DFT results

1. HfVAl (#74): r2SCAN + spin-orbit coupling anisotropy constant K 1.83 MJ/m³, magnetocrystalline anisotropy energy 0.60 meV per magnetic atom
2. V4Cr3Fe2 (#164): r2SCAN + spin-orbit coupling anisotropy constant K 0.17 MJ/m³, magnetocrystalline anisotropy energy 0.013 meV per magnetic atom
3. CoTe (#194): r2SCAN + spin-orbit coupling anisotropy constant K 3.15 MJ/m³, magnetocrystalline anisotropy energy 0.73 meV per magnetic atom
4. Mn2WAl (#123): r2SCAN + spin-orbit coupling anisotropy constant K 7.55 MJ/m³, magnetocrystalline anisotropy energy 1.3 meV per magnetic atom
5. Y2FeIn8 (#123): r2SCAN + spin-orbit coupling anisotropy constant K -0.58 MJ/m³, magnetocrystalline anisotropy energy -0.94 meV per magnetic atom
6. Co2Ni3Rh (C2/m): r2SCAN + spin-orbit coupling anisotropy constant K 0.50 MJ/m³, magnetocrystalline anisotropy energy 0.043 meV per magnetic atom, μ₀H_a 1.0 T, magnetic hardness parameter 0.65, upper bound on (BH)_max 297 kJ/m³, total spin magnetisation (μ₀M_spin) 1.22 T
7. Ti2Co3Ga (#164): r2SCAN + spin-orbit coupling anisotropy constant K 0.046 MJ/m³, magnetocrystalline anisotropy energy 0.0073 meV per magnetic atom, μ₀H_a 0.38 T, magnetic hardness parameter 0.78, upper bound on (BH)_max 19 kJ/m³, total spin magnetisation (μ₀M_spin) 0.31 T
8. CrPt9Sn2 (#123): r2SCAN + spin-orbit coupling anisotropy constant K 2.90 MJ/m³, magnetocrystalline anisotropy energy 3.4 meV per magnetic atom, μ₀H_a 36 T, magnetic hardness parameter 9.46, upper bound on (BH)_max 8 kJ/m³, total spin magnetisation (μ₀M_spin) 0.20 T
9. Fe7Pt6 (#166): r2SCAN + spin-orbit coupling anisotropy constant K 5.38 MJ/m³, magnetocrystalline anisotropy energy 0.84 meV per magnetic atom, μ₀H_a 9.2 T, magnetic hardness parameter 1.77, upper bound on (BH)_max 429 kJ/m³, total spin magnetisation (μ₀M_spin) 1.47 T
10. KBe2CrF8 (#148): r2SCAN + spin-orbit coupling anisotropy constant K -0.035 MJ/m³, magnetocrystalline anisotropy energy -0.033 meV per magnetic atom, total spin magnetisation (μ₀M_spin) 0.23 T
11. Fe2RhPt3 (#65): r2SCAN + spin-orbit coupling anisotropy constant K 5.69 MJ/m³, magnetocrystalline anisotropy energy 1.5 meV per magnetic atom, μ₀H_a 12 T, magnetic hardness parameter 2.28, upper bound on (BH)_max 273 kJ/m³, total spin magnetisation (μ₀M_spin) 1.17 T
12. Mn5Si (#65): r2SCAN + spin-orbit coupling anisotropy constant K 0.029 MJ/m³, magnetocrystalline anisotropy energy 0.0029 meV per magnetic atom, total spin magnetisation (μ₀M_spin) 0.30 T
13. Ti2CrRh (#123): r2SCAN + spin-orbit coupling anisotropy constant K 0.14 MJ/m³, magnetocrystalline anisotropy energy 0.052 meV per magnetic atom, total spin magnetisation (μ₀M_spin) 0.18 T
14. W2Mn3Si (#194): r2SCAN + spin-orbit coupling anisotropy constant K 6.32 MJ/m³, magnetocrystalline anisotropy energy 1.0 meV per magnetic atom
15. ThFe2SiC (#63): r2SCAN + spin-orbit coupling anisotropy constant K 2.47 MJ/m³, magnetocrystalline anisotropy energy 0.57 meV per magnetic atom
16. MnFe6P4 (#187): r2SCAN + spin-orbit coupling anisotropy constant K 0.73 MJ/m³, magnetocrystalline anisotropy energy 0.082 meV per magnetic atom, μ₀H_a 1.5 T, magnetic hardness parameter 0.79, upper bound on (BH)_max 291 kJ/m³, total spin magnetisation (μ₀M_spin) 1.21 T
17. NiAuSe4 (#10): r2SCAN + spin-orbit coupling anisotropy constant K 0.59 MJ/m³, magnetocrystalline anisotropy energy 0.48 meV per magnetic atom, total spin magnetisation (μ₀M_spin) 0.09 T
18. VCoGa5 (#123): r2SCAN + spin-orbit coupling anisotropy constant K -0.088 MJ/m³, magnetocrystalline anisotropy energy -0.057 meV per magnetic atom
19. CrBr2 (#12): r2SCAN + spin-orbit coupling anisotropy constant K 0.51 MJ/m³, magnetocrystalline anisotropy energy 0.26 meV per magnetic atom
20. NbCoNiPt (Pmmm): r2SCAN + spin-orbit coupling anisotropy constant K 0.54 MJ/m³, magnetocrystalline anisotropy energy 0.18 meV per magnetic atom
21. MnNiPd2 (#139): r2SCAN + spin-orbit coupling anisotropy constant K 2.14 MJ/m³, magnetocrystalline anisotropy energy 0.37 meV per magnetic atom
22. SrFeRhGe2 (#119): r2SCAN + spin-orbit coupling anisotropy constant K -0.53 MJ/m³, magnetocrystalline anisotropy energy -0.31 meV per magnetic atom
23. RbMnSnBr5 (#15): r2SCAN + spin-orbit coupling anisotropy constant K 0.021 MJ/m³, magnetocrystalline anisotropy energy 0.038 meV per magnetic atom
24. Mg3FePt4 (#123): r2SCAN + spin-orbit coupling anisotropy constant K -4.50 MJ/m³, magnetocrystalline anisotropy energy -3.4 meV per magnetic atom
25. ScCrIr4Ga2 (#123): r2SCAN + spin-orbit coupling anisotropy constant K -2.57 MJ/m³, magnetocrystalline anisotropy energy -1.9 meV per magnetic atom
26. KYVCl6 (#163): r2SCAN + spin-orbit coupling anisotropy constant K -0.0011 MJ/m³, magnetocrystalline anisotropy energy -0.0017 meV per magnetic atom, total spin magnetisation (μ₀M_spin) 0.14 T
27. Fe2Pt9Ag (#123): r2SCAN + spin-orbit coupling anisotropy constant K -1.51 MJ/m³, magnetocrystalline anisotropy energy -0.85 meV per magnetic atom, total spin magnetisation (μ₀M_spin) 0.63 T
28. FeCo7 (#123): r2SCAN + spin-orbit coupling anisotropy constant K -0.49 MJ/m³, magnetocrystalline anisotropy energy -0.033 meV per magnetic atom, total spin magnetisation (μ₀M_spin) 2.07 T
29. CrNi9Cu2 (P4/mmm): r2SCAN + spin-orbit coupling anisotropy constant K 0.094 MJ/m³, μ₀H_a 0.39 T, magnetic hardness parameter 0.57, upper bound on (BH)_max 73 kJ/m³, total spin magnetisation (μ₀M_spin) 0.60 T
30. Mn3Pd4Pt (Cmmm): r2SCAN + spin-orbit coupling anisotropy constant K 1.54 MJ/m³, magnetocrystalline anisotropy energy 0.38 meV per magnetic atom, μ₀H_a 9.7 T, magnetic hardness parameter 3.47, upper bound on (BH)_max 32 kJ/m³, total spin magnetisation (μ₀M_spin) 0.40 T
31. Co6GeSi (#123): r2SCAN + spin-orbit coupling anisotropy constant K -0.83 MJ/m³, magnetocrystalline anisotropy energy -0.076 meV per magnetic atom, total spin magnetisation (μ₀M_spin) 1.18 T
32. Tl3Zn2MnF9 (#164): r2SCAN + spin-orbit coupling anisotropy constant K 0.0072 MJ/m³, magnetocrystalline anisotropy energy 0.0097 meV per magnetic atom